Simulation summary

Compound	Symmetry	System	Method	Remark	Result	experiment
F6 H3 Mo1 N1	Cm, no. 8	-	r²SCAN+rVV10	-	E_f -1.92 eV/atom	-
C11H12N2O3S	P-1, no. 2	-	HSE	-	calculated band-gap energy 3.66 eV	-
Mn3Co3Ni2	Immm	+3% biaxial strain in the (100) plane	GGA-PBEsol	-	cell length a 2.802 angstrom; lattice parameter b 3.984 angstrom; cell length c 15.87 angstrom; calculated density 8.606 g/cc; average nearest-neighbour interatomic distance 2.417 angstrom; shortest Mn nearest-neighbour distance 2.403 angstrom	-
rock salt NbC	Fm-3m, no. 225	Cu at infinite dilution	r²SCAN	it replaces C; with a chemical potential of 0.0 eV for the replaced atom	solution energy referenced to the solute's elemental chemical potential 2.64 eV	-
S6 Sb3 Y1	P2_1/m, no. 11	at 300 K	r²SCAN+rVV10	-	wavenumber below which modes carry 50% of the heat in a polycrystal with 100 nm grains 43 cm^-1; wavenumber below which modes carry 90% of the heat in a polycrystal with 100 nm grains 127 cm^-1	-
Li2 Mo1 Te3	Pc, no. 7	-	r²SCAN	-	calculated band-gap energy 0.48 eV	-
Br7 Cd2 Rb3	I4/mmm, no. 139	-	r²SCAN+rVV10 shifted to the HSE06 gap	-	direct absorption edge (α = 1 μm⁻¹) 3.22 eV; calculated optical absorption onset relative to E_g 0.47 eV; direct absorption edge (α = 10 μm⁻¹) 4.99 eV; direct-transition absorption coefficient α(589 nm) 0.00 per μm; ideal solar cell efficiency for a 0.5 μm thick absorber with direct absorption only 2.2 %	-
Ba2 Mo1 O6 Sc1	I4/mmm, no. 139	-	r²SCAN+U shifted to the HSE06 gap	-	n_∞ 2.26; optical dielectric constant 5.11; index of refraction at 589 nm 2.38; optical birefringence (λ → ∞) 0.060; Δn(589 nm) 0.054; direct absorption edge (α = 1 μm⁻¹) 2.74 eV	-
Ba3 Ga4 Si4 Sr1	P-6m2, no. 187	-	r²SCAN	-	near-Fermi-level density of states (DOS, window half-width ≈ 0.4 eV) 0.400 states/eV per atom	-
Sc6ZnIn	P4/mmm	-	r²SCAN	-	μ_Zn -0.05 μ_B; μ_In -0.06 μ_B	-
KGdGeS4	P21	(10-1) surface, ending in Gd over S, from the bulk band edges	HSE	-	surface EA 2.44 eV	-
Se1 Sn1	Pnma, no. 62	-	r²SCAN+rVV10	-	r2SCAN-BTE κ_l ∥ a at 300 K 0.93 W/(m·K); κ_L along c at 300 K (r2SCAN-BTE) 1.43 W/(m·K); Λ_50 at 300 K (phonon BTE, r2SCAN) 13.0 nm; mean κ_lat at 300 K with no phonon–isotope scattering (r2SCAN phonon BTE) 1.79 W/(m·K); r2SCAN BTE 4ph share of heat-carrying phonon scattering at T = 300 K 16.0 %	thermal conductivity = 0.02 W/(cm K) (orthorhombic distorted rock salt, 300 K), thermal conductivity = 1.9 W/(m K) (single crystal, along c, 300 K, total)
Cr2 Na2 O8 Pd1	P-1, no. 2	-	r²SCAN	-	absolute value of eQV_zz/h at the chromium nucleus 3.19 MHz; highest-frequency Cr NQR line 1.83 MHz	-
Ag5 Pd1 Sn2	I4/mmm, no. 139	-	LDA	doubtful: the cell and its end members may not have kept one structure	excess enthalpy over a mechanical mixture of Pm-3m Pd3Sn and Pm-3m Ag3Sn 3.992 meV atom⁻¹	-
Cu3ZrSe4	Amm2	-	r²SCAN	-	small-sphere absorption in water over the 400–700 nm range 17 μm²/μm³; small-sphere absorption in water over the 700–1350 nm range 7.6 μm²/μm³	-
Mg1 Se3 Zn2	Cc, no. 9	missing zinc atom, site 4a at 0.0 0.25 0.5	r²SCAN with HSE06 band edges	-	0–0 transition energy for electron capture starting from charge state -1 1.40 eV; Franck–Condon shift for electron capture at charge -1 0.43 eV; mean phonon energy ħω for electron capture at q = -1 22 meV; lower-bound estimate of the Huang–Rhys parameter S for electron trapping in charge state -1 19.9; classical ΔE_b for nonradiative electron capture at charge -1 0.54 eV; emission peak energy for radiative electron capture in charge state -1 0.97 eV	-